- Nb2PtSe6 (No. 12): linear response in r2SCAN electron-phonon coupling λ 0.71